L21 Ru2FeSn (100) (terminated by 2 Ru over FeSn and, on the other side, terminated by FeSn over 2 Ru) was studied in DFT-r2SCAN, where its mean surface energy γ equals 2.58 J m⁻² and its isotropic part of the mean tensile surface stress equals 2.4 N/m.
Within DFT-r2SCAN, the (001) surface of BaNb7O9 (P4/mmm) (ending in BaO over 2 O and, on the other side, ending in 2 O over Nb) is found to have a mean surface energy γ of 1.10 J m⁻² and an isotropic part of the mean tensile surface stress of 2.1 N/m.
Sc4Cu3Ag (001) (P4/mmm) (terminated by Sc over Cu, Sc, Cu, Sc and Cu and, on the other side, terminated by Ag over Sc) was studied in DFT-r2SCAN, where its mean surface energy γ equals 1.34 J m⁻² and its isotropic part of the mean tensile surface stress equals 1.7 N/m.
Within DFT-r2SCAN, La7GdO12 (111) (I2_12_12_1) (terminated by O over 2 O and, on the other side, terminated by 3 O over 3 O and 3 O) is found to have a mean surface energy γ of 0.77 J m⁻², a position of filled surface states above the valence band edge of 0.49 eV, an energy of the lowest unoccupied surface state below the CBM of 0.32 eV and an isotropic part of the mean tensile surface stress of 0.5 N/m.
The (101) surface of chalcopyrite ZnGeP2 (I-42d) (ending in P over Zn, P and Ge and, on the other side, ending in Zn over P and Ge) was studied in DFT-r2SCAN, where its mean surface energy γ equals 1.15 J m⁻² and its isotropic part of the mean tensile surface stress equals 1.7 N/m.
Nd3S4 (100) (I-43d) (terminated by Nd over 2 S and, on the other side, terminated by 2 S over 2 Nd) was studied in DFT-r2SCAN, where its mean surface energy γ equals 0.82 J m⁻² and its isotropic part of the mean tensile surface stress equals 0.5 N/m.
Ca2Pt2Cd (011) (Immm) (terminated by Cd over Pt and, on the other side, terminated by Pt over Ca) was studied in DFT-r2SCAN, where its mean surface energy γ equals 1.03 J m⁻² and its isotropic part of the mean tensile surface stress equals 0.9 N/m.
Within r2SCAN+rVV10, ordered Mg0.5Hg0.5Se (01-18) (R3m) (terminated by MgHgSe2 over MgHgSe2) is found to have a mean surface energy γ of 0.45 J m⁻² and an isotropic part of the mean tensile surface stress of 0.3 N/m.
ordered AgAlTe1.5Se0.5 (110) (C2) (terminated by Ag over Te and, on the other side, terminated by Te over Al, Te and Al) was studied in r2SCAN+rVV10, where its mean surface energy γ equals 0.44 J m⁻² and its isotropic part of the mean tensile surface stress equals 0.3 N/m.